Simulation summary

formula  space group  functional  lowest plasma energy E<sub>p</sub> over electric-field directions [eV]
Ir<sub>5</sub>Sr<sub>2</sub>B<sub>4</sub>  Fmmm  r2SCAN meta-GGA  3.24